orthorhombic GeV$_5$O$_{12}$ (Cmmm) (double counting: fixed, kelvin: 600) was studied in PBEsol+DMFT at 600 K with a fixed double counting, paramagnetic, where its DMFT gap in the paramagnetic phase equals 0.0 eV, its m*/m$_{DFT}$ from DMFT equals 2.0, its Sommerfeld coefficient γ per formula unit from DMFT equals 99.7 mJ/(mol K²), its maximum single-axis long-lived local moment of the paramagnetic phase from DMFT equals 0.8 μ_B and its maximum root-mean-square z component of the instantaneous local moment in DMFT equals 1.63 μ_B.
Within PBE+D3(BJ), a two-dimensional structure of monoclinic Pt$_3$SSe$_5$ (Cm) (1-layer) is found to have a cleaving energy of 0.64 J m-2.